Simulation summary

[r²SCAN] TiCo6Ge4Si2 [P-6m2]: conventional cell volume (13 atoms) = 158.7 Å³
[r²SCAN] Pd₅SnP [P4/mmm]: conventional cell volume (7 atoms) = 109.2 Å³
[MACE-MPA-0 (machine-learned potential)] TaNbInSi [P3̄m1]: conventional cell volume (8 atoms) = 153.1 Å³
[r2SCAN+rVV10] ZrN (zirconium nitride) [P6₃/mmc]: conventional cell volume = 96.08 Å³, number of formula units Z = 4
[r2SCAN+rVV10] PbZn₃SeTe₃ [Pmm2]: conventional cell volume (8 atoms) = 244.2 Å³, volume per atom = 30.53 Å³
[PET-MAD-S 1.6 (machine-learned potential)] SrSb [P63/mmc]: conventional cell volume = 147.9 Å³, number of formula units Z = 2
[SevenNet-0 (machine-learned potential)] TaMoCN [R3m]: conventional cell volume (hexagonal axes, 12 atoms) = 130.5 Å³
[PBEsol] Fe₂AlV [Cmmm]: conventional cell volume = 90.37 Å³, number of atoms in the cell = 8